Calculated properties

DFT-LDA predicts that trigonal Au2Se (space group P-3m1) has a density of states within about 0.2 eV of the Fermi level of 0.544 states/eV per atom and a mean Fermi velocity of 8.714 10⁵ m/s.
HSEsol gives orthorhombic RuPtNi4Si6 (space group Pmm2) a density of states within about 0.4 eV of the Fermi level of 0.161 states/eV per atom.
r2SCAN with spin–orbit coupling predicts that holes in monoclinic La4N2Se2S (space group C2/m) (remark: The undoped crystal's own electrons and holes change the coefficient by 10 μV/K or more up to 10¹⁸ per cm³ at 900 K, and the second set's often at heavier doping and lower temperature too. Those values hang on the gap, and on giving electrons and holes the same relaxation time. r2SCAN usually makes a gap too narrow. HSE06 gives these bands a gap of 1.62 eV) has a Seebeck coefficient at 900 K (doping 1e+18 per cm³) of 624 μV/K, a Seebeck coefficient at 900 K (doping 1e+19 per cm³) of 463 μV/K, a Seebeck coefficient at 900 K (doping 1e+20 per cm³) of 272 μV/K and a Seebeck coefficient at 900 K (doping 1e+21 per cm³) of 120 μV/K.
HSE06 with spin–orbit coupling gives holes in rhombohedral AgRhSe2 (space group R-3m) a Seebeck coefficient at 900 K (doping 1e+18 per cm³) of -279 μV/K, a Seebeck coefficient at 900 K (doping 1e+19 per cm³) of 342 μV/K, a Seebeck coefficient at 900 K (doping 1e+20 per cm³) of 281 μV/K and a Seebeck coefficient at 900 K (doping 1e+21 per cm³) of 126 μV/K.
HSE06 hybrid DFT predicts that SrGaAtO6 (space group P-31c) has a calculated least direct gap of 2.96 eV, a calculated band gap with spin-orbit coupling of 2.97 eV and a calculated least direct gap with spin-orbit coupling of 3.01 eV.
r2SCAN+rVV10 gives monoclinic AgAlP2S6 (space group C2) an electron mass within layers of 0.36 m_e, an electron density of states mass of 0.46 m_e, an effective density of conduction states at 300 K of 7.8e+18 per cm³, a distance to the next conduction band of 1.04 eV, a hole mass of 0.94 m_e and a hole mass within layers of 0.77 m_e.
r2SCAN with HSE06's shift predicts that a-GeO2-SiO2 (39 mol% SiO2, balance GeO2) (remark: a learned potential made the glass) has a calculated Tauc gap of 5.202 eV and a refractive index at 633 nm of 1.563.
r2SCAN+U+rVV10 gives rhombohedral Rb3KVCl6 (space group R-3c) an electron mass (in the ab plane) of 12 m_e and an electron mass (along c) of 11 m_e.